r2SCAN meta-GGA run on indium aluminum nitride In2AlN3 [#36] finished: conduction-band Fröhlich electron–phonon coupling constant = 0.390, Eb (electron polaron) = 31 meV, electron polaron effective mass = 0.17 m0, αh = 1.27, binding energy E_pol of a hole polaron = 101 meV, hole effective mass including the polaron correction = 2.3 m0
r2SCAN meta-GGA run on Ag3CrO4F [#215] finished: conduction-band Fröhlich electron–phonon coupling constant = 3.00, Eb (electron polaron) = 108 meV, electron polaron effective mass = 4.8 m0, αh = 2.20, binding energy E_pol of a hole polaron = 79 meV, hole effective mass including the polaron correction = 2.1 m0
r2SCAN meta-GGA run on lanthanum bismuth oxide La2BiO5 [#5] finished: conduction-band Fröhlich electron–phonon coupling constant = 2.72, Eb (electron polaron) = 156 meV, electron polaron effective mass = 2.0 m0, αh = 6.04, ⟨ħω_LO⟩ = 55 meV
r²SCAN+rVV10 and r²SCAN run on silver indium gallium telluride Ag2InGaTe4 [#82] finished: conduction-band Fröhlich electron–phonon coupling constant = 0.133, Eb (electron polaron) = 2.8 meV, electron polaron effective mass = 0.074 m0, αh = 0.265, binding energy E_pol of a hole polaron = 5.6 meV, ⟨ħω_LO⟩ = 21 meV